Simulation summary

Crystal & Space group & Theory & Result \\
\hline
Al$_2$MgH$_8$ & P$\bar{3}$m1, No. 164 & DFT-HSE06 & calculated 1L band gap 6.00 eV \\
VIr/AlGaN$_2$(0001) interface & - & DFT-r2SCAN & interface energy 0.73 J/m2 \\